Calculated properties

rSCAN predicts that RhCo (Fd-3m) (remark: another spin order may be lower) has a magnetic moment of 2.74 μB/formula unit. PBE gives NaInS₂ (No. 166) a total magnetization per formula unit of 0.00 μ_B. r²SCAN+rVV10 predicts that In₂Ga₄SeS₅ (No. 9) has a net moment per formula unit of 0.00 μB. PBEsol gives KCeSe₄ (No. 125) (remark: other calculations of this phase find no net moment) a magnetic moment of 0.98 μB/formula unit. r2SCAN gives Hf₂ZnB₂ (No. 187) a total magnetic moment of 0.00 μB per formula unit. PBE gives MnGaS₂I (No. 10) a total spin moment of 0.00 μB per formula unit. r2SCAN predicts that Chevrel-type CdMo₆S₈ has a total magnetic moment of 0.00 μB per formula unit. r2SCAN gives galenobismutite (PbBi₂S₄) a magnetic moment of 0.00 μB/formula unit. r2SCAN predicts that Mn₅CdTe (No. 123) has a total spin moment per formula unit of 0.00 μB. r2SCAN predicts that Sc₄Ag₂ZnSn₂ (No. 164) has a total spin moment of 2.29 μB/formula unit. PBEsol predicts that Mo₂₄Si₇P (No. 204) has a net magnetic moment of 0.00 μB/formula unit. r2SCAN gives Ni₂Ti₃O₈ (No. 12) (remark: another spin order may be lower) a magnetic moment per formula unit of 4.00 μB. PBEsol predicts that SmO (Fm-3m) (remark: another spin order may be lower) has a net magnetic moment of 5.88 μB per formula unit. r2SCAN predicts that Sc₆Al₂N (No. 225) (remark: the magnetic order is undecided) has a net moment of 0.83 μB/formula unit. r2SCAN gives Th2Fe15Al2 (R-3m) a total magnetization per formula unit of 36.13 μ_B. HSEsol predicts that Y₂SnTe₃ (No. 115) has a total spin moment of 0.00 μB per formula unit. r2SCAN gives Fe3Co3Si2 (Pmmm) a net magnetic moment of 11.03 μB/formula unit. r2SCAN predicts that Sc6IrO12 (R-3) has a magnetic moment per formula unit of 0.00 μB. r2SCAN gives MnAgSn (F-43m) a magnetic moment of 4.22 μB/formula unit. r²SCAN+U predicts that Cs₅NiO₂(O₂)₂ (No. 1) (remark: the magnetic order is undecided) has a magnetic moment per formula unit of 1.00 μB. r²SCAN+rVV10 predicts that KBP2O7 (P-1) has a magnetic moment of 0.00 μB/formula unit. r2SCAN gives CaLaFe₃O₇ (No. 4) a total magnetic moment of 0.00 μB per formula unit. LDA predicts that FePt4Pd3 (I4/mmm) has a magnetic moment per formula unit of 0.00 μB. r²SCAN+rVV10 gives AlV(P2O7)2 (P21/c) a total magnetic moment of 0.00 μB/formula unit. r2SCAN gives Cs₂AuO₂I (No. 63) a magnetic moment per formula unit of 0.00 μB. r2SCAN gives Y₃ScSi₃ (No. 62) (remark: the magnetic order is undecided) a net moment per formula unit of 0.89 μB. r²SCAN+U+rVV10 predicts that CuVBr₃ (No. 63) has a net moment of 0.00 μB/formula unit. r2SCAN gives Th₂MgCu₂P₄ (No. 166) a magnetic moment per formula unit of 0.00 μB. r²SCAN+U predicts that K₂LiVCl₆ (No. 225) has a total spin moment of 0.00 μB/formula unit. r2SCAN predicts that BaLaZr₂SbO₅ (No. 129) has a net moment of 0.00 μB/formula unit. LDA gives tetragonal SrRuO₃ (No. 140) a total spin moment per formula unit of 0.88 μB. r²SCAN+rVV10 gives Cu₂Br₁₃ (No. 2) a total spin moment of 0.00 μB/formula unit.